Calculated properties

Al2Se2S (Imm2, orthorhombic), free carriers (electrons)
functional: r²SCAN + SOC
Seebeck coefficient at 900 K (doping 1e+18 per cm³): -608 μV/K
Seebeck coefficient at 900 K (doping 1e+19 per cm³): -411 μV/K
Seebeck coefficient at 900 K (doping 1e+20 per cm³): -228 μV/K
Seebeck coefficient at 900 K (doping 1e+21 per cm³): -91 μV/K

SrPdAl4 (Pmma, orthorhombic)
functional: DFT (r2SCAN)
theoretical band gap: 0.0 eV

TaGa2Al (I4/mmm, tetragonal)
functional: DFT (r2SCAN)
volume: 15 Å³/atom

V2O3(SeO3)2 (P2_1/c, monoclinic), F incorporated on the O sublattice (F_O), 4e (0.06, 0.54, 0.84), under optimal growth conditions for forming this defect
functional: r²SCAN+rVV10 with HSE06 band edges
remark: further charges may be stable
formation energy with Fermi level at valence band top (charge +1): -1.79 eV
formation energy with Fermi level at valence band top (charge 0): 0.81 eV

antimony monohydride (C2/m, monoclinic)
functional: r²SCAN+rVV10 shifted to the HSE06 gap
theoretical onset above band gap: 0.62 eV
onset of direct absorption at 10 per μm: 2.46 eV
direct absorption at 589 nm: 0.00 per μm
efficiency of an ideal solar cell 0.5 μm thick by direct absorption: 10.4 %

Ga3Al2PSb4 (R3m)
functional: DFT (LDA)
density of states within about 0.2 eV of the Fermi level: 0.042 states/eV per atom

ScSn2 (Cmmm, orthorhombic)
functional: DFT (r2SCAN)
formation energy: -0.4 eV/atom

Na3Ca2NbSe6 (C2/m)
functional: r²SCAN+rVV10
volume: 24 Å³/atom

Mg4Sn3 (Immm, orthorhombic), P = 2 GPa
functional: DFT (r2SCAN)
volume: 22 Å³/atom

amorphous Ge22Si14Se52Te12
functional: r²SCAN+rVV10
remark: a learned potential made the glass
mean Born charge (Ge): 2.12 e
mean Born charge (Se): -1.37 e
mean Born charge (Si): 2.40 e
mean Born charge (Te): -0.80 e

NiPtCuGa (F-43m, cubic)
functional: DFT (r2SCAN)
electrons per atom (filled shells, Ni 3d): 9.0
band centre from the Fermi level (filled shells, Ni 3d): -1.69 eV
electrons per atom (filled shells, Pt 5d): 9.1
band centre from the Fermi level (filled shells, Pt 5d): -4.07 eV
electrons per atom (filled shells, Cu 3d): 9.7
band centre from the Fermi level (filled shells, Cu 3d): -2.90 eV

BaZn2(PO4)2 (P2_1/c, monoclinic)
functional: DFT (r2SCAN)
electron effective mass: 0.51 m_e